First-principles data

| Crystal | Space group | Functional | Result |
|---|---|---|---|
| ZnGe | C2/m | DFT-PBEsol | cell volume (Z = 4) 152.4 Å³ |
| Rb2CdF2Br2 | I4/mmm | DFT-PBEsol | unit-cell volume (Z = 2) 351.3 Å³ |
| GdF3 | Fm-3m | DFT (r2SCAN) | unit cell volume (16 atoms) 175.7 Å³ |
| Ba2OAtF | C2/m | r2SCAN+rVV10 | volume of the conventional unit cell (20 atoms) 581.2 Å³ |
| LaIr2SiAs | P4/nmm | DFT (r2SCAN) | conventional cell volume (10 atoms) 181.6 Å³ |
| Na2K2SSe | P4mm | hybrid DFT (HSE06) | cell volume 178.5 Å³; number of formula units Z 1 |
| CaH2 | Fm-3m | DFT-PBEsol | unit-cell volume (Z = 4) 154.6 Å³ |
| ScIn2AlN4 | Cmmm | hybrid DFT (HSE06) | unit-cell volume 179.9 Å³; number of formula units Z 2 |
| Rb2O | P42/mnm | rev-vdW-DF2 | unit cell volume 182.2 Å³; number of atoms in the cell 6 |
| CsLaS2 | R-3m | DFT-PBEsol | unit cell volume (hexagonal axes) 378.1 Å³; number of formula units Z 3 |
| RhSn2 | I4/mcm | DFT (r2SCAN) | unit cell volume 236.4 Å³; number of formula units Z 4 |
| Y3IrAg2 | P-3m1 | DFT-PBEsol | cell volume 129.0 Å³; number of atoms in the cell 6; volume per atom 21.50 Å³ |
| Na | Im-3m | DFT-PBEsol | unit cell volume (2 atoms) 71.60 Å³ |
| Li2Ca2BrCl5 | P1 | hybrid DFT (HSE06) | volume of the unit cell 245.8 Å³; number of atoms in the cell 10 |
| MgAg2GeSe4 | C2 | DFT-PBEsol | unit-cell volume (Z = 2) 403.5 Å³; volume per atom 25.22 Å³ |
| ScBiO3 | R-3 | DFT (r2SCAN) | unit cell volume (hexagonal axes, 30 atoms) 412.8 Å³; volume per atom 13.76 Å³ |
| ScGaAl2N4 | Cm | DFT-PBE | unit cell volume 191.6 Å³; number of formula units Z 2 |
| ZrTi2InB | P4/mmm | DFT-PBEsol | unit-cell volume 85.44 Å³; number of formula units Z 1 |
| Bi2FeTe5 | P21/c | r2SCAN+rVV10 | cell volume V 2090 Å³; number of atoms in the cell 64 |
| MgCdSe2 | Pc | PET-OMat-S+D3(BJ) (machine-learned potential) | volume of the conventional unit cell 205.7 Å³; number of formula units Z 2; volume per atom 25.72 Å³ |
| TaPtAl | Imma | DFT-PBEsol | unit-cell volume 184.3 Å³; number of formula units Z 4 |
| Cs2TiI5 | I4mm | r2SCAN+U+rVV10 | unit cell volume 766.2 Å³; number of atoms in the cell 16 |
| Sc5AgS8 | F-43m | DFT-PBEsol | unit-cell volume (Z = 4) 1197 Å³ |
| Ga2InAsS3 | Cm | DFT (r2SCAN) | volume of the unit cell 336.5 Å³; number of formula units Z 2 |